Simulation summary

When Hf2S (0001) on a Te (10-10) substrate is calculated with r2SCAN+rVV10, the minimum distance across the interface d_min is 2.79 Å and the interface dipole Δ is -0.378 eV.
We ran r2SCAN+rVV10 on monoclinic BiVO4 (010) on a SiO2 (001) (P4_12_12) substrate and found that its minimum distance across the interface d_min is 1.65 Å and its interface dipole Δ is -1.57 eV.
When Fm-3m Al(111) on P42/m La2Pd2O5(110) is calculated with r2SCAN+rVV10, the minimum distance across the interface d_min is 1.80 Å and the interface dipole Δ is 1.24 eV.
We ran r2SCAN+rVV10 on MgTi2O5 (001) on a Si (111) substrate, lattice match 2 and found that its minimum distance across the interface d_min is 1.69 Å.
We ran r2SCAN+rVV10 on Ag (111) on a TiO2 (100) (P4_2/mnm) substrate and found that its minimum distance across the interface d_min is 2.42 Å and its interface dipole Δ is -0.81 eV.
When Nb (100) on a Ca2Ta2O7 (100) substrate is calculated with r2SCAN+rVV10, the minimum distance across the interface d_min is 2.04 Å and the interface dipole Δ is 0.51 eV.
We ran r2SCAN+rVV10 on hexagonal C (0001) on a ZnSnSb2 (101) substrate and found that its minimum distance across the interface d_min is 3.54 Å and its interface dipole Δ is -0.180 eV.
We ran r2SCAN+rVV10 on NbRu (101) on an AgInSe2 (110) substrate and found that its minimum distance across the interface d_min is 2.59 Å and its interface dipole Δ is -0.32 eV.